At the r²SCAN+rVV10 level, the B-type pentoxide-structured Nb2O5(110)/Sb(0001) interface (remark: this method failed a lab check: a work of adhesion's change between two substrates) shows a separation work of 0.35 J m-2, a metal–substrate work of adhesion Wa (not exceeding 2σ_metal) of 0.35 J m-2 and a wetting angle θ of 80 deg.
At the r²SCAN+rVV10 level, the ferroelectric orthorhombic ZrO2(210)/NaNO3(10-11) interface shows an ideal work of separation (W_sep) of 1.04 J m-2, a minimum interfacial distance of 2.21 angstrom and an interface dipole barrier of 0.566 eV.
At the r²SCAN+rVV10 level, the TaAs2(100)/Sr2NI(0001) interface (remark: this method failed a lab check: work of separation) shows an ideal work of separation (W_sep) of 0.30 J m-2.
According to r²SCAN+rVV10, the cubic CdS(110)/MgF2(110) interface has an ideal work of separation (W_sep) of 0.32 J m-2, a minimum interfacial distance of 2.40 angstrom and an interface dipole barrier of 0.28 eV.